First-principles data

Crystal  Space group  System  Theory  Remark  Result
EuGdAl3O7  P21  -  DFT-r2SCAN  -  magnetic moment 0.00 μB per atom
cubic antiperovskite PdCu$_{3}$N  -  -  DFT (LDA)  -  cell volume per atom 10.8 Å^3/atom
PrOBr  #129  V$_{Pr}$ defect  r2SCAN+rVV10 with HSE06 band edges  4f levels left out  trap level E$_{t}$ − E$_{v}$ (2-/3-) 1.84 eV; trap depth E$_{c}$ − E$_{t}$ (2-/3-) 3.69 eV
Rb$_{2}$H$_{2}$S  #15  -  DFT-r2SCAN  -  lowest q = 0 optical phonon frequency ν$_{opt}$ (minus sign if imaginary) 16.58 cm^-1; average high-frequency dielectric constant 3.116; long-wavelength refractive index n$_{∞}$ averaged over polarisation directions 1.765
Ba$_{3}$YPt$_{2}$O$_{9}$  #164  -  DFT-r2SCAN  -  magnetization 0.055 T; P(E$_{F}$) -91 %
Y$_{6}$RhTe$_{5}$  #12  -  r2SCAN+rVV10  -  density of states at the Fermi level 0.47 per eV per atom
Sn$_{3}$Ge$_{3}$Pb$_{2}$  #160  -  BEEF-vdW  -  density of states within about 0.2 eV of the Fermi energy 0.133 states/eV per atom
perovskite-type YRh$_{3}$B  -  -  DFT-r2SCAN  -  imaginary dielectric function ε$_{2}$ (interband only) at 0.5 eV 17; imaginary dielectric function ε$_{2}$ (interband only) at 0.75 eV 13; imaginary dielectric function ε$_{2}$ (interband only) at 1 eV 13; imaginary dielectric function ε$_{2}$ (interband only) at 1.25 eV 17; imaginary dielectric function ε$_{2}$ (interband only) at 1.5 eV 17; imaginary dielectric function ε$_{2}$ (interband only) at 2 eV 29